First-principles data

PBEsol predicts that CdZnS2 [I-42d] has a unit cell volume of 349.2 Å³ and a number of formula units Z of 4.
r2SCAN gives orthorhombic In2PtBa [No. 63] a conventional cell volume of 433.4 Å³ and a number of atoms in the cell of 16.